{"formula": "Ir₂PuSi₂", "sg": "P4/nmm", "xc": "PBEsol", "remark": "not the ground state", "cell volume [Å³]": 164.5, "number of atoms in the cell": 10, "volume per atom [Å³]": 16.45}
{"formula": "CuVO₂", "sg": "P6₃/mmc", "xc": "PBEsol", "cell volume V (Z = 2) [Å³]": 79.12}